Computed values

zinc-blende GaAs, boron-vacancy pair (B_Ga–v_As) / r2SCAN meta-GGA (remark: the host may rearrange around B_Ga–v_As(-1); B_Ga–v_As can rearrange into a lower defect; v_As can rearrange into a lower defect) / binding energy (positive if they attract) (B_Ga(0) + v_As(-1) → B_Ga–v_As(-1)) -0.15 eV
CuAu-I ordered In0.5Ga0.5As (space group P-4m2, no. 115), silicon-hydrogen pair (Si_In–H_i), long-range-ordered alloy / HSE06 hybrid DFT / binding energy (positive if they attract) (Fermi level at the valence band's top) -0.17 eV / binding energy (positive if they attract) (Fermi level at mid-gap) -0.17 eV / binding energy (positive if they attract) (Fermi level at the conduction band's bottom) 0.44 eV / binding energy (positive if they attract) (between neutral defects) 0.44 eV
α-quartz SiO2 (space group P3221), Al on Si's site next to Hf on Si's site / PBE0 (remark: the host may rearrange around Al_Si–Hf_Si(+1)) / binding energy (positive if they attract) (Al_Si(+1) + Hf_Si(0) → Al_Si–Hf_Si(+1)) 0.06 eV
cubic BAs, vacancy-hydrogen pair (v_As–H_i) / HSE06 hybrid DFT (remark: v_As–H_i(0) can rearrange into a lower defect; v_As–H_i can rearrange into a lower defect; v_As(0) can rearrange into a lower defect) / binding energy (positive if they attract) (Fermi level at mid-gap) 3.91 eV / binding energy (positive if they attract) (between neutral defects) 3.91 eV